Computed values

formula, symmetry, method, remark, lowest photon energy with direct absorption coefficient α_dir ≥ 1 μm⁻¹ [eV], calculated energy difference ΔE (absorption onset minus band gap) [eV], lowest photon energy with direct absorption coefficient α_dir ≥ 10 μm⁻¹ [eV], optical absorption coefficient for vertical transitions at a wavelength of 589 nm [per μm], η_max of an ideal 0.5 μm thick solar cell (direct transitions only) [%]
PbMg(SO4)2, C2/m, r2SCAN shifted to the HSE06 gap, -, 6.56, 0.33, 6.62, 0.00, 0.0
SnMgTeO₆, P3̄1c, r2SCAN shifted to the HSE06 gap, -, 3.23, 0.11, 5.30, 0.00, 2.4
V₂CaCs₂O₇, P2₁/c, r2SCAN shifted to the HSE06 gap, -, 5.20, 0.11, 5.29, 0.00, 0.0
V₂CuBaO₇, Pnma, r2SCAN shifted to the HSE06 gap, -, 4.04, 0.36, 5.26, 0.00, 0.0
Bi(TeO3)F, P21/m, r2SCAN shifted to the HSE06 gap+SOC, -, 4.24, 0.10, 4.39, 0.00, 0.0
ZnAgLi₂F₆, P1, r2SCAN shifted to the HSE06 gap, -, 2.96, 0.06, 3.10, 0.00, 4.3
β-sodium manganese pyrophosphate, -, r2SCAN+U shifted to the HSE06 gap, -, 6.17, 1.37, 7.98, 0.00, 0.0
BiCsGeS₄, P2₁/c, r2SCAN+rVV10 shifted to the HSE06 gap, -, 2.90, 0.32, 3.43, 0.00, 5.4
Tl₂SnP₂O₈, P3̄, r2SCAN shifted to the HSE06 gap, -, 5.07, 0.10, 5.19, 0.00, 0.0
C₅H₈O₅, C2, r2SCAN+rVV10 shifted to the HSE06 gap, -, 6.58, 0.22, 7.71, 0.00, 0.0
Mo₂LaRbO₈, P4/nnc, r2SCAN shifted to the HSE06 gap, -, 5.46, 0.15, 5.61, 0.00, 0.0
PuNa₃Br₆, R3, r2SCAN+rVV10 shifted to the HSE06 gap, -, 5.39, 1.91, 5.46, 0.00, 0.1
barium sulfate, I4₁/amd, r2SCAN shifted to the HSE06 gap, -, 7.92, 0.19, 8.15, 0.00, 0.0
Ta₂SnMg₂O₈, C2/c, r2SCAN shifted to the HSE06 gap, -, 4.12, 0.13, 4.19, 0.00, 0.0
K₂B₂Se₃O₁₀, Pnma, r2SCAN shifted to the HSE06 gap, -, 5.68, 0.03, 6.11, 0.00, 0.0
MgTi₂O₁₀P₂, Fdd2, r2SCAN shifted to the HSE06 gap, -, 4.75, 0.07, 4.89, 0.00, 0.0
Cs2KAgO2, Pnnm, r2SCAN+rVV10 shifted to the HSE06 gap, -, 3.37, 0.27, 4.31, 0.00, 1.7
C23H16O, P-1, r2SCAN+rVV10 shifted to the HSE06 gap, -, 3.27, 0.02, 3.85, 0.00, 2.1
Mo₃ZrRb₂O₁₂, C2/c, r2SCAN shifted to the HSE06 gap, -, 5.17, 0.10, 5.35, 0.00, 0.0
HfHg₃Se₂Cl₆, P2₁/c, r2SCAN+rVV10 shifted to the HSE06 gap, -, 4.17, 0.18, 4.37, 0.00, 0.0
CsPa(AsO4)2, P-3m1, r2SCAN shifted to the HSE06 gap, -, 5.23, 0.52, 5.38, 0.00, 0.0
CoMgSi₂O₆, C2/c, r2SCAN+U shifted to the HSE06 gap, -, 4.68, 0.14, 6.99, 0.00, 0.0
WNa₆O₆, R3̄, r2SCAN shifted to the HSE06 gap, -, 4.65, 0.16, 5.08, 0.00, 0.0
Dy₂TbCs₃Se₆, C2/m, r2SCAN+rVV10 shifted to the HSE06 gap, 4f levels left out, 3.30, 0.74, 3.39, 0.00, 1.7